{"formula": "Al2O3/W3Ru interface", "xc": "r²SCAN", "remark": "a learned potential made the glass; this method failed a lab check: effective work function on HfO₂", "gate electrode EWF [eV]": 4.313}
{"formula": "RbTl2NbSe4", "sg": "I-42m", "case": "at 1 GPa", "xc": "PBEsol", "wavenumber of the lowest-lying optical phonon at the Brillouin zone centre (negative if imaginary) [cm⁻¹]": 23.00}
{"formula": "Bi2SnTe4 (bismuth tin telluride)", "sg": "R-3m", "xc": "r2SCAN+rVV10", "E_f [eV/atom]": -0.28, "measured": "formation enthalpy -170.5 kJ/mol, or -0.2524 eV/atom (298 K, EMF)"}
{"formula": "intermetallic TaMn3Rh4", "sg": "P4/mmm", "xc": "r²SCAN", "nearest-neighbour Mn–Rh distance [Å]": 2.66, "nearest-neighbour Ta–Rh distance [Å]": 2.66}
{"formula": "Ba(H2Se)(SeH)2", "sg": "Pmc2_1", "xc": "r2SCAN+rVV10 shifted to the HSE06 gap", "refractive index in the long-wavelength limit": 2.06, "high-frequency dielectric constant": 4.23, "index of refraction at 589 nm": 2.14, "birefringence Δn at long wavelengths": 0.149, "Δn(589 nm)": 0.183, "Abbe value": 18}
{"formula": "intermetallic Au2Sn", "sg": "P4/nmm", "xc": "PBEsol", "density of electronic states g(E) within roughly 0.2 eV on either side of the Fermi level [states/eV per atom]": 0.328, "direction-averaged Drude plasma frequency [eV]": 7.035, "in-plane Drude plasma frequency [eV]": 6.937, "unscreened plasma frequency along c [eV]": 7.227, "ρ0λ averaged over transport directions [10⁻¹⁶ Ω m²]": 10.77, "basal-plane ρλ [10⁻¹⁶ Ω m²]": 11.03}
{"formula": "F-43m InP(111)B on Pnma BiF3(100)", "xc": "r2SCAN+rVV10 with HSE06 band edges", "hole barrier from the film into the substrate [eV]": 3.92}
{"formula": "LaAgF4 (lanthanum silver fluoride)", "sg": "P4/mmm", "case": "(101)-oriented surface, film 13.2 angstroms in thickness", "xc": "HSE06", "calculated E_gap [eV]": 4.88}
{"formula": "ScNb3B8 (scandium niobium boride)", "sg": "P6/mmm", "case": "(10-11)-oriented surface", "xc": "r²SCAN", "workfunction [eV]": 3.91}
{"formula": "BeTe (beryllium telluride)", "sg": "F-43m", "case": "Li_Be, Δμ at the growth limit of lowest defect ΔHf", "xc": "r2SCAN with HSE06 band edges", "formation energy with the Fermi level at midgap [eV]": 0.14}
{"formula": "Sc3SbO7", "sg": "C2221", "xc": "r2SCAN shifted to the HSE06 gap", "optical absorption edge at 1 μm⁻¹ (direct transitions only) [eV]": 5.73, "calculated absorption threshold measured from the band-gap energy [eV]": 0.51, "optical absorption edge at 10 μm⁻¹ (direct transitions only) [eV]": 6.03, "absorption coefficient at 589 nm from direct transitions [per μm]": 0.00, "limiting efficiency of a 0.5-micrometre-thick solar cell based on the direct absorption spectrum [%]": 0.0}
{"formula": "CuPt-ordered GaAlAs2", "case": "As_Ga, Δμ at the growth limit of lowest defect ΔHf", "xc": "r2SCAN with HSE06 band edges", "formation energy E_f of the defect with charge +2 for a Fermi level at the top of the valence band [eV]": 0.23, "formation energy E_f of the defect with charge +1 for a Fermi level at the top of the valence band [eV]": 0.75, "formation energy E_f of the defect with charge 0 for a Fermi level at the top of the valence band [eV]": 1.68, "formation energy E_f of the defect with charge -1 for a Fermi level at the top of the valence band [eV]": 3.65, "formation energy E_f of the defect with charge -2 for a Fermi level at the top of the valence band [eV]": 5.65}